r2SCAN+SOC gives conduction electrons in double perovskite Ba2HoNbO6 a highest power factor over relaxation time (300 K) of 36 ×10¹⁰ W/(m K² s), a highest power factor over relaxation time (600 K) of 71 ×10¹⁰ W/(m K² s) and a highest power factor over relaxation time (900 K) of 100 ×10¹⁰ W/(m K² s).

HSE06+SOC predicts that hole-type charge carriers in ordered Hf0.5Zr0.5S3 (space group #6) has a highest power factor over relaxation time (300 K) of 16 ×10¹⁰ W/(m K² s), a highest power factor over relaxation time (600 K) of 34 ×10¹⁰ W/(m K² s) and a highest power factor over relaxation time (900 K) of 53 ×10¹⁰ W/(m K² s).

r2SCAN+SOC gives holes in BaNb2O3(PO4)2 (space group R-3m) a highest power factor over relaxation time (300 K) of 29 ×10¹⁰ W/(m K² s), a highest power factor over relaxation time (600 K) of 35 ×10¹⁰ W/(m K² s) and a highest power factor over relaxation time (900 K) of 38 ×10¹⁰ W/(m K² s).

HSE06+SOC gives conduction electrons in Hf(CN2)2 (space group #60) a highest power factor over relaxation time (with a coefficient of at least 100 microvolt per K, 300 K) of 5.4 ×10¹⁰ W/(m K² s).

r2SCAN+SOC gives conduction electrons in molybdomenite (PbSeO3) a highest power factor over relaxation time (300 K) of 3.9 ×10¹⁰ W/(m K² s), a highest power factor over relaxation time (600 K) of 11 ×10¹⁰ W/(m K² s) and a highest power factor over relaxation time (900 K) of 22 ×10¹⁰ W/(m K² s).

HSE06+SOC gives hole-type charge carriers in chalcopyrite BeSiP2 a highest power factor over relaxation time (300 K) of 18 ×10¹⁰ W/(m K² s), a highest power factor over relaxation time (600 K) of 49 ×10¹⁰ W/(m K² s) and a highest power factor over relaxation time (900 K) of 86 ×10¹⁰ W/(m K² s).

HSE06+SOC gives conduction electrons in LaTaON2 (space group #69) a highest power factor over relaxation time (300 K) of 17 ×10¹⁰ W/(m K² s), a highest power factor over relaxation time (600 K) of 42 ×10¹⁰ W/(m K² s) and a highest power factor over relaxation time (900 K) of 71 ×10¹⁰ W/(m K² s).

HSE06+SOC predicts that conduction electrons in black As has a highest power factor over relaxation time (with a coefficient of at least 100 microvolt per K, 300 K) of 3.4 ×10¹⁰ W/(m K² s) and a highest power factor over relaxation time (with a coefficient of at least 100 microvolt per K, 600 K) of 31 ×10¹⁰ W/(m K² s).

r2SCAN+SOC predicts that conduction electrons in ordered Ba1.5Sr0.5Ge (space group #72) (remark: The undoped crystal's own electrons and holes change the coefficient by 10 μV/K or more up to 10¹⁸ per cm³ at 300 K, up to 10¹⁹ at 600 K and up to 10²⁰ at 900 K, and the second set's often at heavier doping and lower temperature too. Those values hang on the gap, and on giving electrons and holes the same relaxation time. r2SCAN usually makes a gap too narrow. HSE06 gives these bands a gap of 0.24 eV) has a highest power factor over relaxation time (with a coefficient of at least 100 microvolt per K, 300 K) of 2.0 ×10¹⁰ W/(m K² s), a highest power factor over relaxation time (with a coefficient of at least 100 microvolt per K, 600 K) of 5.7 ×10¹⁰ W/(m K² s) and a highest power factor over relaxation time (with a coefficient of at least 100 microvolt per K, 900 K) of 19 ×10¹⁰ W/(m K² s).

HSE06+SOC gives hole-type charge carriers in AgScSeS (space group #160) a highest power factor over relaxation time (300 K) of 5.5 ×10¹⁰ W/(m K² s), a highest power factor over relaxation time (600 K) of 19 ×10¹⁰ W/(m K² s) and a highest power factor over relaxation time (900 K) of 36 ×10¹⁰ W/(m K² s).

r2SCAN+SOC predicts that conduction electrons in ordered Mg0.5Hg0.5Se (space group #31) has a highest power factor over relaxation time (300 K) of 1.4 ×10¹⁰ W/(m K² s), a highest power factor over relaxation time (600 K) of 3.8 ×10¹⁰ W/(m K² s) and a highest power factor over relaxation time (900 K) of 6.9 ×10¹⁰ W/(m K² s).

HSE06+SOC gives electrons in Rb2Cr2O7 (space group C2/c) (remark: The electrons are so heavy that they may hop rather than move in bands, which the calculation assumes) a highest power factor over relaxation time (300 K) of 5.2 ×10¹⁰ W/(m K² s), a highest power factor over relaxation time (600 K) of 4.9 ×10¹⁰ W/(m K² s) and a highest power factor over relaxation time (900 K) of 4.1 ×10¹⁰ W/(m K² s).

r2SCAN+SOC gives hole-type charge carriers in LuBiO4 (space group #13) (remark: The undoped crystal's own electrons and holes change the coefficient by 10 μV/K or more up to 10¹⁹ per cm³ at 900 K, and the second set's often at heavier doping and lower temperature too. Those values, of which some even have their sign reversed, hang on the gap, and on giving electrons and holes the same relaxation time. r2SCAN usually makes a gap too narrow. HSE06 gives these bands a gap of 2.06 eV) a highest power factor over relaxation time (300 K) of 15 ×10¹⁰ W/(m K² s), a highest power factor over relaxation time (600 K) of 30 ×10¹⁰ W/(m K² s) and a highest power factor over relaxation time (900 K) of 36 ×10¹⁰ W/(m K² s).

HSE06+SOC predicts that holes in SrPdF6 (space group R-3) (remark: The holes are so heavy that they may hop rather than move in bands, which the calculation assumes) has a highest power factor over relaxation time (300 K) of 11 ×10¹⁰ W/(m K² s), a highest power factor over relaxation time (600 K) of 9.4 ×10¹⁰ W/(m K² s) and a highest power factor over relaxation time (900 K) of 8.8 ×10¹⁰ W/(m K² s).

HSE06+SOC gives hole-type charge carriers in Ca3Si2P4 (space group #14) a highest power factor over relaxation time (300 K) of 3.5 ×10¹⁰ W/(m K² s), a highest power factor over relaxation time (600 K) of 8.1 ×10¹⁰ W/(m K² s) and a highest power factor over relaxation time (900 K) of 14 ×10¹⁰ W/(m K² s).

HSE06+SOC predicts that hole-type charge carriers in AgNb(PO4)2 (space group #12) (remark: The holes are so heavy that they may hop rather than move in bands, which the calculation assumes) has a highest power factor over relaxation time (300 K) of 10 ×10¹⁰ W/(m K² s), a highest power factor over relaxation time (600 K) of 9.1 ×10¹⁰ W/(m K² s) and a highest power factor over relaxation time (900 K) of 7.2 ×10¹⁰ W/(m K² s).

r2SCAN+SOC gives hole-type charge carriers in ordered Sr0.25Ca0.75SnO3 (space group #6) a highest power factor over relaxation time (300 K) of 10 ×10¹⁰ W/(m K² s), a highest power factor over relaxation time (600 K) of 16 ×10¹⁰ W/(m K² s) and a highest power factor over relaxation time (900 K) of 18 ×10¹⁰ W/(m K² s).

r2SCAN+SOC predicts that conduction electrons in CuAlTeS (space group #24) has a highest power factor over relaxation time (300 K) of 2.0 ×10¹⁰ W/(m K² s), a highest power factor over relaxation time (600 K) of 5.5 ×10¹⁰ W/(m K² s) and a highest power factor over relaxation time (900 K) of 15 ×10¹⁰ W/(m K² s).

r2SCAN+SOC gives conduction electrons in Sc3O3(PO4) (space group #160) a highest power factor over relaxation time (300 K) of 18 ×10¹⁰ W/(m K² s), a highest power factor over relaxation time (600 K) of 27 ×10¹⁰ W/(m K² s) and a highest power factor over relaxation time (900 K) of 28 ×10¹⁰ W/(m K² s).

HSE06+SOC gives conduction electrons in AgCd2GaTe4 (space group #121) a highest power factor over relaxation time (with a coefficient of at least 100 microvolt per K, 900 K) of 6.4 ×10¹⁰ W/(m K² s).

r2SCAN+SOC predicts that conduction electrons in CsClO4 (space group #62) has a highest power factor over relaxation time (300 K) of 3.1 ×10¹⁰ W/(m K² s), a highest power factor over relaxation time (600 K) of 8.4 ×10¹⁰ W/(m K² s) and a highest power factor over relaxation time (900 K) of 15 ×10¹⁰ W/(m K² s).

HSE06+SOC gives conduction electrons in AgScHfS4 (space group #74) a highest power factor over relaxation time (with a coefficient of at least 100 microvolt per K, 300 K) of 3.5 ×10¹⁰ W/(m K² s) and a highest power factor over relaxation time (with a coefficient of at least 100 microvolt per K, 600 K) of 25 ×10¹⁰ W/(m K² s).

HSE06+SOC predicts that hole-type charge carriers in CuAu-type In0.5Ga0.5P has a highest power factor over relaxation time (with a coefficient of at least 100 microvolt per K, 300 K) of 9.5 ×10¹⁰ W/(m K² s) and a highest power factor over relaxation time (with a coefficient of at least 100 microvolt per K, 600 K) of 36 ×10¹⁰ W/(m K² s).

r2SCAN+SOC gives conduction electrons in CaTiO3 (space group #74) a highest power factor over relaxation time (with a coefficient of at least 100 microvolt per K, 300 K) of 21 ×10¹⁰ W/(m K² s).